Within hybrid DFT (HSE06), KNaLi2S2 (P4mm) is found to have a unit cell volume of 120.4 Å³, a number of formula units Z of 1 and a volume per atom of 20.07 Å³.

Within DFT (r2SCAN), YRh₂Pt₃ (#65) is found to have a volume of the unit cell (Z = 2) of 209.0 Å³.